Simulation summary

DFT (PBEsol) run on NiMnTaTi (F-43m), +0.5% (001) biaxial strain finished: calculated band gap = 0.00 eV